First-principles data

PBEsol+DMFT run on BaLa2Co (space group P-3m1, No. 164) finished: electronic heat capacity coefficient = 8.664 mJ/(mol K²)
PBEsol+DMFT run on MoIr3Al2 (space group P4/mmm) finished: electronic heat capacity coefficient = 3.276 mJ/(mol K²)